Calculated properties

1. Mg2RuO4 (P4_122, no. 91), bands: r2scan, kelvin: 600: r²SCAN+DMFT on the frontier bands at 600 K, paramagnetic band gap in the paramagnetic state (frontier-band DMFT) 1.6 eV, long-time local moment m_z (frontier-band DMFT, PM phase) 2 Bohr magnetons